{"formula": "KTm2Cu3Se5", "sg": "Cmcm, no. 63", "xc": "r²SCAN", "electron effective mass [mₑ]": 0.50}
{"formula": "Zn2ZrO4", "sg": "C2/m, no. 12", "xc": "PBEsol+U", "electron effective mass [mₑ]": 0.36}